DFT results

HSEsol predicts that Li₆TlSn₈Br₂₄ (space group C2, no. 5) has a theoretical band gap of 1.52 eV.
r2SCAN with HSE06 band edges gives a Li substitutional on Sr in SrCaSi (space group Pnma, no. 62) (in the growth that favours it most) a formation energy with Fermi level in mid gap of 0.92 eV.
r²SCAN gives SrMg₆Zn₆ (space group Immm, no. 71) a resistivity at 300 K (a) of 10 μΩ cm, a resistivity at 300 K (b) of 16 μΩ cm and a resistivity at 300 K (c) of 15 μΩ cm.
r²SCAN gives Ba₂SrSi₆ (space group P6/mmm, no. 191) a unscreened plasma energy of free electrons of 5.09 eV, a least unscreened plasma energy over polarisations of 2.88 eV, a lowest plasmon of 2.38 eV, a width of clear window above plasmon of 0.00 eV, a plasmonic quality −ε1/ε2 at 633 nm of 1.1 and a sunlight absorbed by an opaque piece of 41 %.
r2SCAN+rVV10 shifted to the HSE06 gap gives C₂H₈Cl₆CuNZr (space group P2₁/c, no. 14) an onset of direct absorption at 1 per μm of 3.66 eV, a theoretical onset above band gap of 0.00 eV, an onset of direct absorption at 10 per μm of 3.78 eV, a direct absorption at 589 nm of 0.00 per μm and an efficiency of an ideal solar cell 0.5 μm thick by direct absorption of 0.7 %.
r²SCAN predicts that Mg₂AgGa₂ (space group C2/m, no. 12) has a resistivity times mean free path along worst axis of 16.0 ×10⁻¹⁶ Ω m².
r2SCAN+rVV10 gives CsRb2SbBr6 (space group P21/c) an energy above hull of 45 meV/atom, a cohesive energy of 2.90 eV/atom, a density of 3.83 g/cm³ and a formation energy with spin-orbit coupling of -1.477 eV/atom.
r²SCAN gives Mg₂(PO₄)(OH) (magnesium hydroxyphosphate) (space group Pnma, no. 62) a rms displacement along one axis at 0 K (Mg) of 0.051 Å, a rms displacement along one axis at 0 K (H) of 0.142 Å, a rms displacement along one axis at 0 K (P) of 0.039 Å and a rms displacement along one axis at 0 K (O) of 0.058 Å.
r²SCAN predicts that La2Pd2Pb (space group P4/mbm) has a mean interband ε2 from 800 to 2500 nm of 33.
r2SCAN+rVV10 gives BaPdTe (space group I4₁md, no. 109) an electron effective mass of 0.33 m_e.
r²SCAN gives Y₅Sn₃C (space group P6₃/mcm, no. 193) a states at the Fermi level of 0.66 per eV per atom.
r2SCAN+rVV10 gives La₆P₂TeS₃ (space group C2/m, no. 12) a states at the Fermi level of 0.40 per eV per atom.